Calculated properties

When La3Pd2Zn9 (space group Immm) is calculated with DFT-r2SCAN, the distance to the convex hull is 30 meV atom⁻¹, the cohesive energy (E_coh) is 2.85 eV atom⁻¹, the total DOS at the Fermi energy is 0.46 per eV per atom, the Sommerfeld constant without mass enhancement is 15.0 mJ/(mol K²) and the volumetric mass density is 7.57 g/cm³.
When amorphous Hf55Ba39La6 oxide is calculated with r²SCAN+rVV10 (remark: a learned potential made the glass), the vibrational entropy S_vib at 300 K is 3.03 k_B per atom and the zero-point energy (ZPE) is 56.6 meV atom⁻¹.
We ran DFT-r2SCAN on BaGa2SiS6 (space group P1) and found that its isochoric molar heat capacity at 50 K is 64 J/(mol K), its isochoric molar heat capacity at 100 K is 126 J/(mol K), its isochoric molar heat capacity at 200 K is 192 J/(mol K), its isochoric molar heat capacity at 298 K is 218 J/(mol K), its isochoric molar heat capacity at 600 K is 241 J/(mol K) and its isochoric molar heat capacity at 1000 K is 246 J/(mol K).
When LaRh2Cu2B (space group Cmm2) is calculated with DFT-r2SCAN, the distance to the convex hull is 25 meV atom⁻¹, the cohesive energy (E_coh) is 5.30 eV atom⁻¹, the total DOS at the Fermi energy is 0.41 per eV per atom, the Sommerfeld constant without mass enhancement is 5.82 mJ/(mol K²) and the volumetric mass density is 8.92 g/cm³.
We ran r²SCAN+rVV10 on Ag3RuBr8 (space group C222) and found that its distance to the convex hull is 12 meV atom⁻¹, its cohesive energy (E_coh) is 2.70 eV atom⁻¹, its total DOS at the Fermi energy is 0.50 per eV per atom, its Sommerfeld constant without mass enhancement is 14.3 mJ/(mol K²) and its volumetric mass density is 5.42 g/cm³.
We ran DFT-r2SCAN on Mg14FeZn (space group P-6m2) and found that its distance to the convex hull is 88 meV atom⁻¹, its cohesive energy (E_coh) is 1.81 eV atom⁻¹, its total DOS at the Fermi energy is 0.46 per eV per atom, its Sommerfeld constant without mass enhancement is 17.1 mJ/(mol K²) and its volumetric mass density is 2.29 g/cm³.
When Sr2PbZrO6 (space group P21/c) is calculated with DFT-r2SCAN, the vibrational entropy S_vib at T = 50 K is 18 J/(mol K), the vibrational entropy S_vib at T = 100 K is 68 J/(mol K), the vibrational entropy S_vib at T = 200 K is 166 J/(mol K), the vibrational entropy S_vib at T = 298 K is 243 J/(mol K), the vibrational entropy S_vib at T = 600 K is 400 J/(mol K) and the vibrational entropy S_vib at T = 1000 K is 524 J/(mol K).
When Ti4GaC3 (space group P6_3/mmc) is calculated with DFT-r2SCAN, the vibrational entropy S_vib at T = 50 K is 6.4 J/(mol K), the vibrational entropy S_vib at T = 100 K is 27.2 J/(mol K), the vibrational entropy S_vib at T = 200 K is 82.4 J/(mol K), the vibrational entropy S_vib at T = 298 K is 133.6 J/(mol K), the vibrational entropy S_vib at T = 600 K is 251.2 J/(mol K) and the vibrational entropy S_vib at T = 1000 K is 347.2 J/(mol K).
We ran PBEsol+DMFT on Ti4NO (space group I41md) and found that its γ is 8.424 mJ/(mol K²).
When CuSe6F2 (space group P-1) is calculated with r²SCAN+rVV10, the vibrational entropy S_vib at T = 50 K is 63.9 J/(mol K), the vibrational entropy S_vib at T = 100 K is 146.7 J/(mol K), the vibrational entropy S_vib at T = 200 K is 267.3 J/(mol K), the vibrational entropy S_vib at T = 298 K is 348.3 J/(mol K), the vibrational entropy S_vib at T = 600 K is 498.6 J/(mol K) and the vibrational entropy S_vib at T = 1000 K is 612.0 J/(mol K).
We ran PBEsol+DMFT on a (100) slab of CaPdNiP2 (thickness: approx. 8 Å) and found that its γ is 5.820 mJ/(mol K²).
When Nb2PtAl3 (space group R-3m) is calculated with PBEsol+DMFT, the γ is 7.644 mJ/(mol K²).
When Ca3Pt2Zn9 (space group Immm) is calculated with DFT-r2SCAN, the distance to the convex hull is 39 meV atom⁻¹, the cohesive energy (E_coh) is 2.67 eV atom⁻¹, the total DOS at the Fermi energy is 0.39 per eV per atom, the Sommerfeld constant without mass enhancement is 12.9 mJ/(mol K²), the volumetric mass density is 7.29 g/cm³ and the E_form (SOC) is -0.456 eV atom⁻¹.
When lacunar spinel Ti4GaS8 is calculated with PBEsol+DMFT, the γ is 39.21 mJ/(mol K²).
We ran PBEsol+DMFT on RuB (space group P6_3/mmc) and found that its γ is 1.324 mJ/(mol K²).
When Y4BiAs3 (space group P6_3/mmc) is calculated with r²SCAN+rVV10, the distance to the convex hull is 23 meV atom⁻¹, the cohesive energy (E_coh) is 5.27 eV atom⁻¹, the total DOS at the Fermi energy is 0.20 per eV per atom, the Sommerfeld constant without mass enhancement is 3.76 mJ/(mol K²), the volumetric mass density is 6.29 g/cm³ and the E_form (SOC) is -1.636 eV atom⁻¹.